r²SCAN run on CsPaB2O6 (space group Pmn21) finished: nearest-neighbour bond length d(B–O) = 1.36 Å, nearest-neighbour bond length d(Pa–O) = 2.11 Å, nearest-neighbour bond length d(Cs–O) = 3.22 Å
r²SCAN run on TlCd2NpO6 (space group R3) finished: nearest-neighbour bond length d(Np–O) = 2.02 Å, nearest-neighbour bond length d(Cd–O) = 2.24 Å, nearest-neighbour bond length d(Tl–O) = 2.54 Å
r²SCAN run on Sc6Ga2ON (space group Fm-3m) finished: nearest-neighbour bond length d(Sc–N) = 2.16 Å, nearest-neighbour bond length d(Sc–O) = 2.19 Å, nearest-neighbour bond length d(Sc–Ga) = 3.08 Å
r2SCAN+rVV10 run on C7H5BrO3 (space group No. 2) finished: nearest-neighbour bond length d(H–O) = 0.99 Å, nearest-neighbour bond length d(C–H) = 1.08 Å, nearest-neighbour bond length d(C–O) = 1.25 Å, shortest C–C bond length = 1.38 Å, nearest-neighbour bond length d(C–Br) = 1.90 Å
r2SCAN+rVV10 run on CdRb2GeTe4 (space group No. 121) finished: nearest-neighbour bond length d(Ge–Te) = 2.62 Å, nearest-neighbour bond length d(Cd–Te) = 2.87 Å, shortest Rb–Rb bond length = 3.64 Å
r²SCAN run on GaV3C (space group No. 63) finished: nearest-neighbour bond length d(V–C) = 2.00 Å, nearest-neighbour bond length d(V–Ga) = 2.57 Å
r²SCAN run on TiCe3Na3S8 (space group No. 166) finished: nearest-neighbour bond length d(Ti–S) = 2.51 Å, nearest-neighbour bond length d(Ce–S) = 2.82 Å, nearest-neighbour bond length d(Na–S) = 2.90 Å
r²SCAN run on Ga4Zn2La3 (space group No. 12) finished: nearest-neighbour bond length d(Zn–Ga) = 2.53 Å, nearest-neighbour bond length d(La–Ga) = 3.19 Å
r²SCAN run on Bi6Ba6O17 (space group No. 71) finished: nearest-neighbour bond length d(Bi–O) = 2.14 Å, nearest-neighbour bond length d(Ba–O) = 2.77 Å
r2SCAN+U run on V3Rb3O8 (space group No. 164) finished: nearest-neighbour bond length d(V–O) = 1.65 Å, nearest-neighbour bond length d(Rb–O) = 2.75 Å
r²SCAN run on Ti4Pd5Cu (space group P4/mmm) finished: nearest-neighbour bond length d(Ti–Cu) = 2.68 Å, nearest-neighbour bond length d(Ti–Pd) = 2.69 Å
r²SCAN run on Cu2Pd5V (space group No. 139) finished: nearest-neighbour bond length d(Pd–Cu) = 2.61 Å, shortest Pd–Pd bond length = 2.72 Å, nearest-neighbour bond length d(V–Pd) = 2.72 Å